Calculated properties

## Nb₂VW [Fm3̄m]
DFT (r2SCAN) results
niobium 4d occupation number per atom: 4.3
E_F-referenced center of mass of the occupied Nb 4d partial DOS: -2.10 eV
vanadium 3d occupation number per atom: 3.8
E_F-referenced center of mass of the occupied V 3d partial DOS: -1.53 eV
tungsten 5d occupation number per atom: 5.0
E_F-referenced center of mass of the occupied W 5d partial DOS: -2.04 eV